First-principles data

PBEsol gives KTiS2 in P-3m1 a bulk modulus of 62 GPa.

Measurements on unstrained TiN (rock-salt, Fm-3m) find a bulk modulus of 318 GPa. LDA gives TiN (in the TiC lattice) a bulk modulus of 244 GPa.